DFT (LDA) predicts that hexagonal xenon (space group P6₃/mmc) has a cell volume (2 atoms) of 100.1 Å³. DFT (r2SCAN) predicts that trigonal intermetallic Co₃PtNi₂ (space group P3m1) has a cell volume (6 atoms) of 70.23 Å³. rev-vdW-DF2 gives COF2 (space group Cmcm) a cell volume of 240.2 Å³ and a number of atoms in the cell of 16. r2SCAN+rVV10 predicts that triclinic CuAsO₂ (space group P-1) has a cell volume of 109.0 Å³, a number of atoms in the cell of 8 and a volume per atom of 13.63 Å³. hybrid DFT (HSE06) predicts that orthorhombic TiGeTe₄ (space group P2₁2₁2) has a cell volume of 339.5 Å³ and a number of formula units Z of 2. CHGNet 0.3.0+D3(BJ) (machine-learned potential) gives monoclinic gallium(III) arsenate (space group C2/m) (remark: doubtful: it relaxed to a cell whose proportions differ from the given one's by over 8%) a cell volume (Z = 4) of 272.5 Å³ and a volume per atom of 11.35 Å³. PET-OMat-S (machine-learned potential) gives monoclinic intermetallic FeIrRh₃ (space group Cm) (remark: not the ground state) a cell volume of 134.4 Å³ and a number of atoms in the cell of 10. DFT (LDA) predicts that VOF (space group R-3m) has a cell volume (hexagonal axes) of 164.3 Å³, a number of formula units Z of 6 and a volume per atom of 9.128 Å³. r2SCAN+rVV10 predicts that rhombohedral intermetallic Sr₂Ni₂Zn (space group R-3m) has a cell volume (hexagonal axes, Z = 3) of 400.5 Å³. DFT (LDA) gives trigonal ordered GaP₀.₅Sb₀.₅ (space group P3m1) a cell volume of 94.45 Å³, a number of atoms in the cell of 4 and a volume per atom of 23.61 Å³. DFT-PBEsol gives monoclinic ordered CuInTe₁.₅S₀.₅ (space group C2) a cell volume of 434.1 Å³, a number of atoms in the cell of 16 and a volume per atom of 27.13 Å³. HSEsol predicts that tetragonal lead(II) titanate has a cell volume of 63.30 Å³ and a number of atoms in the cell of 5.